With r2SCAN+SOC, we obtain for Bi substituting for Hf (4-fold site) in Hf3Ge2 (P4/mbm) (1 out of 18) a DOS within ~0.4 eV of EF of 0.523 states/eV per atom. Calculations on a bilayer with GaSe on top of Bi2Te3 with r2SCAN+rVV10 with HSE06 band edges (remark: this method failed a lab check: barrier for holes) yield a ΔEv (Bi2Te3 relative to GaSe) of 0.731 eV. Calculations on Ba2MnGaS5 (Cmc21) with r2SCAN+rVV10 yield an avg. Bader vol. (Ba) of 25.5 Å^3, an avg. Bader vol. (Mn) of 10.9 Å^3, an avg. Bader vol. (Ga) of 12.8 Å^3 and an avg. Bader vol. (S) of 28.9 Å^3. Calculations on Mg2RhBi (P4/mmm) with r²SCAN yield a bulk modulus B of 62 GPa. Calculations on tetragonal Cu2CdSiTe4(110) covered by fcc Ni(110) with r2SCAN+rVV10 with HSE06 band edges (remark: this method failed a lab check: a barrier's change between two metals on one substrate) yield a barrier height ΦBn of 0.790 eV and a barrier height ΦBp of 0.350 eV. Calculations on Pt2Se3Te (P3m1) (uniaxially strained by -2% along [1-100]) with optPBE-vdW yield a theoretical electronic band gap of 0.0 eV. Calculations on Ti5VPt2 (P-4m2) with r2SCAN with spin–orbit coupling yield a V orbital moment for magnetization along the c axis of -0.047 μ_B and an orbital magnetic moment of vanadium with spins along the a axis of -0.017 μ_B. Calculations on La3Ag5 (Fdd2) with r²SCAN yield a n(La 5d) per atom summed over filled states of 2.3, an EF-referenced center of mass of the occupied La 5d partial DOS of -1.92 eV, a n(La 4f) per atom summed over filled states of 0.1, an EF-referenced center of mass of the occupied La 4f partial DOS of -1.95 eV, a n(Ag 4d) per atom summed over filled states of 9.7 and an EF-referenced center of mass of the occupied Ag 4d partial DOS of -5.22 eV.